First-principles data

Formula & Symmetry & Theory & Result \\
\hline
Mg10PtBi4 & I4/m & r²SCAN+rVV10 & mean electron mass 0.13 electron masses \\
YIrGa4 & Cmcm & DFT-r2SCAN & mean Bader basin volume (Y) 15.6 Å³; mean Bader basin volume (Ir) 22.8 Å³; mean Bader basin volume (Ga) 17.3 Å³ \\